{"compound": "zirconium iodide ZrI2", "space_group": "Pmn2_1", "method": "r2SCAN with spin–orbit coupling", "remark": "The undoped crystal's own electrons and holes change the coefficient by 10 μV/K or more up to 10¹⁸ per cm³ at 300 K, up to 10²⁰ at 600 K and up to 10²⁰ at 900 K, and the second set's often at heavier doping and lower temperature too. Those values, of which some even have their sign reversed, hang on the gap, and on giving electrons and holes the same relaxation time. r2SCAN usually makes a gap too narrow. HSE06 gives these bands a gap of 0.65 eV", "undoped Seebeck coefficient (300 K) [μV/K]": -2, "undoped Seebeck coefficient (600 K) [μV/K]": -23, "undoped Seebeck coefficient (900 K) [μV/K]": -35}
{"compound": "barium zinc selenide Ba2ZnSe3", "space_group": "Pnma", "method": "r2SCAN+rVV10", "rms displacement at 298 K (Se, a) [Å]": 0.103, "rms displacement at 298 K (Se, b) [Å]": 0.101, "rms displacement at 298 K (Se, c) [Å]": 0.101}